DFT results

AlSbO4 (I41md) was studied in r²SCAN, where its wavenumber of the most intense infrared band equals 526 cm-1, its integrated intensity of the strongest infrared absorption band equals 1505 km/mol, its IR intensity summed over all modes equals 4827 km/mol and its ω_LO,max equals 830 cm-1.

The (100) surface of BaNb7O9 (P4/mmm) (ending in Nb5O4 over BaNb2O5) was studied in r²SCAN, where its electron work function equals 3.09 eV.